DFT-r2SCAN gives Ir2Ga5 [C2/c] a mean distance between the Ga site and its first-shell neighbors of 2.797 angstrom.